DFT results

compound; space group; functional; result
tau-manganese aluminum; P4/mmm, #123; r2SCAN meta-GGA; "E(lowest collinear) − E(spin spiral) 0.0 meV per magnetic atom; spin-spiral rotation angle per unit length 0 ° per nm; deviation from collinearity of the nearest mutually rotated spins in the spin spiral 0.00 degrees; fractional lowering of the spin-twist energy by competing exchange 50 %"
YMn3Ni2; P6/mmm; r2SCAN meta-GGA; "E(lowest collinear) − E(spin spiral) 0.0 meV per magnetic atom; spin-spiral rotation angle per unit length 0 ° per nm; deviation from collinearity of the nearest mutually rotated spins in the spin spiral 0.00 degrees"